Computed values

crystal & space group & case & theory & remark & result \\
\hline
Ruddlesden-Popper Sr2ZrO4 & I4/mmm & holes & HSE06 with spin–orbit coupling & - & Seebeck coefficient at 300 K (doping 1e+18 per cm³) 631 μV/K; Seebeck coefficient at 300 K (doping 1e+19 per cm³) 433 μV/K; Seebeck coefficient at 300 K (doping 1e+20 per cm³) 240 μV/K; Seebeck coefficient at 300 K (doping 1e+21 per cm³) 79 μV/K \\
Ag6Mo10O33 & P-1 & C on O's site, site 2i at 0.19 0.18 0.52 & r2SCAN with HSE06 band edges & - & unpaired electrons (charge +2) 0.00; unpaired electrons (charge +1) 1; unpaired electrons (charge 0) 0.00; unpaired electrons (charge -2) 0.00 \\
BaInSb & P3m1, no. 156 & - & LDA & - & formation energy -0.72 eV/atom \\
Hf$_{7}$TiO$_{16}$ & P1, no. 1 & oxygen self-interstitial (O$_{\mathrm{i}}$), in the growth that favours it most & r2SCAN with HSE06 band edges & further charges may be stable & formation energy with Fermi level at valence band top (charge 0) 2.80 eV; formation energy with Fermi level at valence band top (charge -1) 5.14 eV; formation energy with Fermi level at valence band top (charge -2) 6.74 eV \\
Ir$_{3}$Te$_{2}$ & R32, no. 155 & - & PET-OMat-S (machine-learned potential) & - & formation energy 0.18 eV/atom \\
Sc$_{3}$CNS & P-3m1, no. 164 & - & r²SCAN & - & volume 13.9 Å³/atom \\
CdGaF$_{5}$·7H$_{2}$O & P-1, no. 2 & - & r2SCAN+rVV10 & - & hole mass (at 30° from [1−11]) 12 m_e; hole mass (at 14° from [011]) 29 m_e \\
hexagonal CsMgBr3 & P6_3/mmc & - & r2SCAN+rVV10 & - & field gradient Vzz (Cs) 3.21 ×10²¹ V/m²; field gradient's asymmetry (Cs) 0.00; quadrupole coupling size (Cs) 0.267 MHz; highest NQR line (Cs) 0.057 MHz; field gradient Vzz (Mg) -0.161 ×10²¹ V/m²; field gradient's asymmetry (Mg) 0.00 \\